[r²SCAN] Y6SnS4 in Cmcm: volume of the unit cell (Z = 4) = 1036 Å³, volume per atom = 23.54 Å³
[r²SCAN+rVV10] CN2NbTi2 in Imm2, orthorhombic: volume of the unit cell (12 atoms) = 121.0 Å³
[r²SCAN+D3(BJ)] C2N2Te3 in Pnma, orthorhombic: volume of the unit cell = 715.4 Å³, number of atoms in the cell = 28
[MACE-MPA-0 (machine-learned potential)] Au2GaLaZn in F222, orthorhombic: volume of the unit cell = 429.4 Å³, number of atoms in the cell = 20, volume per atom = 21.47 Å³
[r²SCAN+D3(BJ)] AgF12NbTa in P1, triclinic: volume of the unit cell (15 atoms) = 210.7 Å³
[r²SCAN] K2P2Si in Ibam, orthorhombic: volume of the unit cell = 543.4 Å³, number of formula units Z = 4
[GGA-PBEsol] Ge2HfPb in P-4m2, tetragonal: volume of the unit cell (Z = 1) = 119.3 Å³, volume per atom = 29.81 Å³
[r²SCAN] N3Y4 in R-3m, rhombohedral: volume of the unit cell (hexagonal axes) = 365.8 Å³, number of atoms in the cell = 21, volume per atom = 17.42 Å³
[GGA-PBE] Li2O6SbTa in R3, rhombohedral: volume of the unit cell (hexagonal axes, 30 atoms) = 351.9 Å³, volume per atom = 11.73 Å³
[r²SCAN+U] ScTiO3 in R-3: volume of the unit cell (hexagonal axes) = 336.3 Å³, number of atoms in the cell = 30
[LDA] Hf3Si in Pm-3m, cubic: volume of the unit cell (4 atoms) = 72.69 Å³, volume per atom = 18.17 Å³
[PET-OMat-S+D3(BJ) (machine-learned potential)] monoclinic GaTe in C2/m: volume of the unit cell = 714.5 Å³, number of formula units Z = 12